Computed values

| Crystal | Symmetry | Method | Average plasma frequency ωp [eV] |
|---|---|---|---|
| KSrNb₂O₆ | P4/mmm, #123 | r2SCAN, from the Fermi surface | 3.82 |